First-principles data

Calculations on ordered Ta0.5Nb0.5 (P4/nmm, tetragonal) with r2SCAN yield a cell volume (4 atoms) of 72.00 Å³ and a volume per atom of 18.00 Å³.
Calculations on NbSiC2 (P3m1) with PBEsol yield a cell volume V of 193.9 Å³ and a number of atoms in the cell of 16.